Calculated properties

DFT-r2SCAN gives tetragonal strontium iron rhenium oxide a density of 6.98 g/cm³, an energy above competing phases of -35 meV/atom, a cohesive energy of 5.71 eV/atom and a states at Fermi level of 0.26 per eV per atom.